Formula	Space group	System	Method	Remark	Midgap formation energy [eV]
rock-salt burnt lime	Fm-3m	point defect Cl_O, optimal growth conditions for forming the defect	r2SCAN with HSE06 band edges	further charges may be stable	0.21
C11H16Cl3N5Pd	P-1	N vacancy, site 2i at 0.1 0.8 0.45, in equilibrium with the phases into which the crystal would decompose	r2SCAN+rVV10 with HSE06 band edges	-	1.73